Calculated properties

With r2SCAN+rVV10, we obtain for GaS(0001) on top of Zn2SnO4(101) [spinel (111)] a work per unit area to separate the interface into two free surfaces of 0.598 J/m2, a shortest interatomic distance across the interface of 2.23 Å and an interface dipole Δ of -0.641 eV.

Calculations on the (110) surface of VMnAl2 (F-43m) (16.6 Å film) with HLE16 (remark: doubtful) yield an E_vac − EF of 5.01 eV.

Calculations on ZnCrO4 (Cmcm, orthorhombic) with r2SCAN shifted to the HSE06 gap yield an index of refraction along a at a wavelength of 589 nm of 2.38, a real part of the refractive index for E ∥ b at 589 nm of 2.35 and a refractive index n in the crystallographic c direction at λ = 589 nm of 2.32.

With r2SCAN+rVV10, we obtain for Y4Sb2PS (P2/m, monoclinic) a shear modulus of elasticity of 51.3 GPa, a Young's modulus E of 126 GPa, a Poisson's ratio (μ) of 0.23, a mass density of 5.39 g/cm3, a B of 78.6 GPa and an AU of 0.75.

Calculations on Sr2PO3N (Pnma) with r2SCAN meta-GGA yield a Tr(ε∞)/3 of 3.34.

Calculations on InGa5P5Sb (P3m1, trigonal) with vdW-DF3-opt1 yield a formation energy per atom of -0.26 eV atom⁻¹.

With r2SCAN+rVV10, we obtain for Pd7Se4 (P21212, orthorhombic) a second-largest principal plasma energy ħω_p as a fraction of the largest of 0.81, a solar absorptance of a flat surface of 42 %, a visible light transmittance of a film 10 nm thick of 30 %, a localized surface plasmon resonance quality factor −ε1/ε2 at 633 nm of 0.27, a reflectivity at 633 nm of 56 % and a ΔR between polarizations at 633 nm of 6 points.

With r2SCAN+rVV10, we obtain for C12H8B2Br2O2 (P21/c, monoclinic) an elastic constant C44 of 7.0 GPa, an elastic constant C55 of 13.0 GPa, an elastic constant C66 of 2.1 GPa, an elastic constant C15 of -3.4 GPa, an elastic constant C25 of 1.5 GPa and an elastic constant C35 of 1.6 GPa.

Calculations on Y3MgC3 (Pmma, orthorhombic) with r2SCAN+rVV10 yield a Fermi-level density of states of 0.28 per eV per atom.

With r2SCAN meta-GGA, we obtain for CaInNbO5 (C2/c, monoclinic) (remark: has imaginary modes) an optical permittivity ε_opt of 4.13, a refractive index of 2.03, a n_max − n_min of 0.085, a normal-incidence reflectivity from ε∞ of 0.116, an electronic polarizability volume of 14.7 Å³ per formula unit and a highest polar LO phonon frequency of 777 cm⁻¹.

With r2SCAN meta-GGA, we obtain for Cu2InF8 (I422, tetragonal) a width of the hyperbolic region of 0.33 eV and a mean imaginary part of the interband dielectric function from 800 to 2500 nm of 0.25.

With HSE06 hybrid DFT, we obtain for Bi2Ge3Se6 (R3m, rhombohedral) a calculated E_gap of 0.00 eV.